Calculated properties

| Formula | Symmetry | Method | Average Nb nearest-neighbor distance [Å] |
|---|---|---|---|
| VNb3O10 | #1 | DFT (PBEsol) | 1.746 |